Calculated properties

Within hybrid DFT (HSE06), MgAu2SiSe4 in I-42m is found to have a CBM effective mass of 0.10 m0.

MgTa₂Pd₉ in No. 123 was studied in DFT (r2SCAN), where its average partial charge on magnesium by Bader partitioning equals 1.60 e, its average partial charge on tantalum by Bader partitioning equals 1.62 e and its average partial charge on palladium by Bader partitioning equals -0.54 e.

Within r2SCAN shifted to the HSE06 gap, Rb3NpF7 in Cm is found to have a direct-transition absorption onset at α = 1 × 10⁴ cm⁻¹ of 7.12 eV, a computed absorption threshold measured from the band-gap energy of 2.86 eV, a direct-transition absorption onset at α = 10 × 10⁴ cm⁻¹ of 7.43 eV, an α_dir(589 nm) of 0.00 per μm and a maximum theoretical PV efficiency for a 0.5-micrometer-thick absorber (direct absorption only) of 0.0 %.

Within DFT (r2SCAN), TiNbRu₂ in No. 225 is found to have a cell volume per atom of 15 Å³ per atom.

Within TPSS, AgAlGeO₄ in No. 82 is found to have an E_form of -1.8 eV/atom.

Within r2SCAN+U, GeV₂O₆ in No. 12 is found to have a G of 91 GPa and a tensile modulus of 235 GPa.

Within SOGGA, Y4Au2ZnGa in R-3m is found to have a cell volume per atom of 22 Å³ per atom.

Within vdW-DF-C09, LiSnAs in P3m1 is found to have a D(E) averaged from about 0.2 eV below to about 0.2 eV above EF of 0.150 states/eV per atom, a G_Hill of 14.53 GPa, a polycrystalline Young's modulus (Hill) of 36.52 GPa, an elastic constant C11 of 71.78 GPa, an elastic constant C12 of 25.38 GPa and an elastic constant C13 of 15.78 GPa.